First-principles data

r2SCAN+DMFT at 600 K with a fixed double counting, paramagnetic gives Fe11Ni9Si12 [Amm2, No. 38] (double counting: fixed, bands: r2scan, kelvin: 600) a band gap of the paramagnetic state from DMFT of 0.0 eV, a maximum persistent local moment μ_loc (one Cartesian component, paramagnetic DMFT) of 0.67 Bohr magnetons and a max. local √⟨m_z²⟩ (DMFT) of 1.82 Bohr magnetons.

r2SCAN predicts that iridium-193 Mössbauer spectra of RhIr [I41/amd, No. 141] has an iridium isomer shift referenced to metallic iridium of 0.45 mm/s.

r2SCAN gives YPdAl4Ge2 [R-3m, No. 166] a nearest-neighbour Pd–Al distance of 2.51 Å, a nearest-neighbour Al–Ge distance of 2.58 Å and a nearest-neighbour Y–Ge distance of 2.96 Å.

r2SCAN predicts that Ca2GaNbO6 [P21/c, No. 14] has a density ρ of 4.91 g/cm3, a decomposition energy (negative if stable) of -14 meV atom⁻¹ and an E_coh per atom of 6.02 eV per atom.